compound & space group & method & electronic heat capacity coefficient γ [mJ/(mol K²)] \\
\hline
Cd$_3$Pd$_4$ & R-3 & PBEsol+DMFT & 6.769 \\